When Mg5ZnO6 (P4/mmm) (+2% biaxial strain in the (001) plane) is calculated with RS-DDH, the theoretical band gap is 5.69 eV. When La2WN4 (Fddd) (at 600 K) is calculated with DFT-r2SCAN, the cubic forces at classical thermal displacements percent of harmonic is 19, the four phonon percent of heat carrying phonons scattering is 7 and the tunnelling percent of conductivity is 13. When MgHfPtZn (F-43m) (+1.5% biaxial strain in the (001) plane) is calculated with DFT-HSE06 (remark: without LO-TO splitting), the highest zone-center phonon is 276 cm-1. We ran r2SCAN+D3(BJ) on HfZrTi2Te8 (P2/m) (1 + 1 superlattice) and found that its volume is 28.8 Å³/atom. When Ba6P2NF3 (C2/m) is calculated with r2SCAN+rVV10, the elastic constant (C11) is 81.7 GPa, the elastic constant (C12) is 22.0 GPa, the elastic constant (C13) is 28.0 GPa, the elastic constant (C22) is 40.0 GPa, the elastic constant (C23) is 13.6 GPa and the elastic constant (C33) is 36.7 GPa. When LaSc2Ga3 (P4/mmm) is calculated with PET-OMAD-S (machine-learned potential), the formation energy is -0.62 eV/atom. We ran r2SCAN+U+rVV10 shifted to the HSE06 gap on RbGeVI6 (P312) and found that its theoretical onset above band gap is 0.03 eV, its onset of direct absorption at 10 per μm is 1.43 eV, its direct absorption at 589 nm is 5.4 per μm and its efficiency of an ideal solar cell 0.5 μm thick by direct absorption is 28.3 %. We ran r2SCAN+rVV10 on GaSbTe2 (R-3m) and found that its field gradient Vzz (Ga) is 0.19 ×10²¹ V/m², its field gradient's asymmetry (Ga) is 0.00, its quadrupole coupling size (Ga) is 0.786 MHz, its highest NQR line (Ga) is 0.393 MHz, its field gradient Vzz (Sb) is 0.86 ×10²¹ V/m² and its field gradient's asymmetry (Sb) is 0.00. We ran DFT-HSE06 on NbVMo2B4(010) (Amm2) (6.3 Å film) (remark: doubtful: it includes the strain energy of another functional's geometry) and found that its surface energy is 4.20 J/m2. When Li(O2)4 (R-3m) is calculated with DFT-r2SCAN, the colour CIELAB (L*) is 30, the colour CIELAB (a*) is -3, the colour CIELAB (b*) is -17 and the colour CIELAB (C*) is 17. When K2PbBe2F8 (R-3m) is calculated with DFT-r2SCAN (remark: has imaginary modes), the electronic permittivity is 2.30, the refractive index is 1.52, the birefringence is 0.005, the reflectance below the gap is 0.042, the electronic polarisability is 12.4 Å³ per formula unit and the highest polar longitudinal frequency is 890 cm-1. When Li2AgAsS4 (I-42m) is calculated with DFT-PBEsol, the elastic Debye temperature is 249.0 K. We ran DFT-PBEsol on KAu2P (I-42d) (-1.5% biaxial strain in the (001) plane) and found that its electron effective mass is 0.09 m_e. We ran DFT-r2SCAN on NdAl3(BO3)4 (R32) and found that its nearest neighbours (B–O) is 1.36 Å, its nearest neighbours (Al–O) is 1.85 Å and its nearest neighbours (Nd–O) is 2.38 Å. We ran r2SCAN+rVV10 on the cubic CdS (110)/tetragonal AlGaAs2 (100) [zincblende (110)] heterointerface (remark: not checked against measurements) and found that its valence offset (film less substrate) is -1.17 eV and its conduction offset (film less substrate) is -1.02 eV. We ran r2SCAN, against HSE06's band edges on a substitutional vanadium impurity at the Th site in Th2Se5 (Pbcn) and found that its defect's deepest level, from the nearer band edge is 0.30 eV. When CsAg2AuBr8 (P-1) is calculated with r2SCAN+rVV10, the energy above hull is 55 meV/atom, the cohesive energy is 2.45 eV/atom, the density is 5.22 g/cm³ and the formation energy with spin-orbit coupling is -0.550 eV/atom. We ran DFT-r2SCAN on BaAg6O4 (Pnna) and found that its mean Bader basin volume (Ag) is 19.9 Å³, its mean Bader basin volume (Ba) is 23.3 Å³ and its mean Bader basin volume (O) is 12.6 Å³. We ran r2SCAN+U on BiFeSbO6 (P-3) (at 300 K) and found that its lattice thermal conductivity (a) is 6.1 W/(m K), its lattice thermal conductivity (b) is 6.1 W/(m K) and its lattice thermal conductivity (c) is 4.9 W/(m K). We ran DFT-r2SCAN on PtAl3 (P21/m) and found that its theoretical band gap with spin-orbit coupling is 0.00 eV. When InRuO3 (P6322) is calculated with DFT-r2SCAN, the volume is 12.0 Å³/atom. When Hf3NbC4 (Pm-3m) (on the lattice of Hf3ZrC4) is calculated with LAK, the density of states within about 0.2 eV of the Fermi level is 0.179 states/eV per atom. When Li vacancy in LiHo3Ge2O8F2 (C2/c) (in the growth that favours it most) is calculated with r2SCAN with HSE06 band edges (remark: further charges may be stable), the formation energy with Fermi level at valence band top (charge +1) is 2.75 eV, the formation energy with Fermi level at valence band top (charge 0) is 2.04 eV and the formation energy with Fermi level at valence band top (charge -1) is 3.64 eV. We ran r2SCAN+U on KNiAl2(PO4)3·2H2O (C2/c) and found that its rms displacement at 298 K (Al, a) is 0.072 Å, its rms displacement at 298 K (Al, b) is 0.067 Å, its rms displacement at 298 K (Al, c) is 0.068 Å, its rms displacement at 298 K (H, a) is 0.185 Å, its rms displacement at 298 K (H, b) is 0.158 Å and its rms displacement at 298 K (H, c) is 0.178 Å. We ran DFT-r2SCAN on ScZrIn (P63/mmc) and found that its log moment slope with log volume is 1.17 and its hydrostatic bulk modulus is 83.8 GPa. We ran DFT-r2SCAN on Zr3TiS8 (P-43m) (remark: doubtful) and found that its electron effective mass is 0.83 m_e. When C8H12N2O3 (P21) is calculated with r2SCAN+rVV10, the energy above hull is 151 meV/atom, the cohesive energy is 4.67 eV/atom and the density is 1.52 g/cm³. When C8H18N3S3V (P21) is calculated with r2SCAN+rVV10, the electrons per atom (filled shells, C 2p) is 2.9, the band centre from the valence band top (filled shells, C 2p) is -5.99 eV, the electrons per atom (filled shells, S 3p) is 4.4 and the band centre from the valence band top (filled shells, S 3p) is -2.24 eV. We ran r2SCAN, harmonic on CeNiGa (P-62m) and found that its top of the phonon spectrum by r2SCAN is 236 cm⁻¹, its lowest phonon among the waves that double the cell (negative if imaginary) by r2SCAN is 59 cm⁻¹, its ratio of the lowest phonon gap's upper edge to its lower (1 if there is no gap) by r2SCAN is 1.14, its root-mean-square displacement of Ni along one axis at 0 K by r2SCAN is 0.04819 Å, its mean frequency of Ni's vibrations by r2SCAN is 134 cm⁻¹ and its mean force constant of Ni by r2SCAN is 67 N/m. When Hf4BSe5 (C2/m) is calculated with DFT-r2SCAN, the absorption of a small sphere in water (400 to 700 nm) is 15 μm²/μm³ and the absorption of a small sphere in water (700 to 1350 nm) is 3.3 μm²/μm³. When C6H8N2O2S (P-1) is calculated with r2SCAN+rVV10 shifted to the HSE06 gap, the refractive index at long wavelengths is 1.77, the electronic permittivity is 3.12, the refractive index at 589 nm is 1.81, the birefringence at long wavelengths is 0.398, the birefringence at 589 nm is 0.461 and the Abbe number is 22. We ran HSE06 + SOC on electrons in cubic Na3PSe4 (I-43m) and found that its Seebeck coefficient at 900 K (doping 1e+18 per cm³) is -549 μV/K, its Seebeck coefficient at 900 K (doping 1e+19 per cm³) is -353 μV/K and its Seebeck coefficient at 900 K (doping 1e+20 per cm³) is -168 μV/K.